| Compound | Space group | Theory | Conventional cell volume [Å³] | Number of atoms in the cell |
|---|---|---|---|---|
| KAgMnBr4 | P21/m | r2SCAN+U+rVV10 | 415.9 | 14 |